HSE gives the (101) surface of SrZnAsF (space group P4/nmm) (ending in Sr over ZnF, from the bulk band edges) an E_vac − E_VBM of 2.8 eV. GGA-PBEsol gives the (001) face of Ag2S (space group P212121, #19) (film 10.6 angstroms in thickness) an E_vac − E_VBM of 5.4 eV. r²SCAN predicts that the (001) face of NaH (space group Fm-3m, #225) (film 14.3 angstroms in thickness) has an E_vac − E_VBM of 4.4 eV. r²SCAN gives the (111) face of NbCaO4 (space group P21/c, #14) an E_vac − E_VBM of 5.8 eV. HSE gives the (010) face of gamma0-ZnLi2SiO4 (terminated by LiZnO2 over SiO, from the bulk band edges) an E_vac − E_VBM of 7.6 eV. r²SCAN+U predicts that the (31-1) face of V3Mg2O8 (space group C2/m, #12) (terminated by O over O and VO, from the bulk band edges) has an E_vac − E_VBM of 5.5 eV. r²SCAN gives the (001) face of ThCu2Ba2S5 (space group C2/m, #12) (terminated by a half layer of S over BaS, from the bulk band edges) an E_vac − E_VBM of 5.7 eV. r²SCAN predicts that the (100) surface of YScN2 (space group P4/mmm) (ending in half a plane of YN over ScN, from the bulk band edges) has an E_vac − E_VBM of 2.8 eV. r²SCAN predicts that the (11-20) face of Hg2CdMgTe4 (space group R3m, #160) (film 6.9 angstroms in thickness) has an E_vac − E_VBM of 5.3 eV. r²SCAN gives the (131) face of Al3LiNa6Ge2O12 (space group P2/m, #10) an E_vac − E_VBM of 5.2 eV. HSE predicts that the (010) face of Al2O3 (space group P21/c, #14) (film 18.0 angstroms in thickness) has an E_vac − E_VBM of 8.4 eV. HSE predicts that the (100) face of BaNH11B2 (space group Pnma, #62) (terminated by 2 H (out of H2B) over B (out of H2B) and H, from the bulk band edges) has an E_vac − E_VBM of 8.4 eV.